Calculated properties

Q: What does PET-MAD-S 1.6 (machine-learned potential) give for Zr2Si (P4/nmm)?
A: The conventional cell volume (Z = 2) is 118.9 Å³.

Task: estimate the PET-OMAD-S (machine-learned potential) result for ZrHfCN (R3m).
Answer: conventional cell volume (hexagonal axes) 144.4 Å³ and number of formula units Z 3

Task: estimate the DFT-r2SCAN result for HfVFeC (I4mm).
Answer: conventional cell volume 103.7 Å³ and number of atoms in the cell 8

Task: estimate the DFT-r2SCAN result for K2ZnP4O12 (Cc).
Answer: conventional cell volume (76 atoms) 1037 Å³ and volume per atom 13.65 Å³